Simulation summary

When CaO3Pt (Cmcm) is calculated with DFT-r2SCAN, the conventional cell volume is 228.4 Å³, the number of atoms in the cell is 20 and the volume per atom is 11.42 Å³.
We ran r2SCAN+rVV10 on AsTi (Fm-3m) and found that its conventional cell volume (8 atoms) is 137.8 Å³.